DFT results

At the r²SCAN+U level, CaFeV(P2O7)2 (P1) shows an O 2p orbital occupancy per atom of 5.1 and a centre of gravity of the occupied O 2p states with respect to the top of the valence band of -4.55 eV. At the DFT (r2SCAN) level, the C49-TiSi2–Ge(100) interface shows a specific interface energy γi of 0.809 J m⁻². According to DFT (r2SCAN), Hf4C2BiSb (P-6m2) has a main component Vzz of the EFG tensor at Sb of -16.2 ×10²¹ V/m², an EFG asymmetry (Sb) of 0.00, a magnitude of e²qQ/h at the Sb site of 213 MHz and a highest-frequency Sb NQR line of 63.8 MHz. According to HSE06+SOC, holes in ordered Cd0.5Zn0.5S (Pmc2_1) has a thermopower S with 1e+18 carriers/cm³ at 900 K of 713 μV K⁻¹, a thermopower S with 1e+19 carriers/cm³ at 900 K of 515 μV K⁻¹, a thermopower S with 1e+20 carriers/cm³ at 900 K of 323 μV K⁻¹ and a thermopower S with 1e+21 carriers/cm³ at 900 K of 154 μV K⁻¹.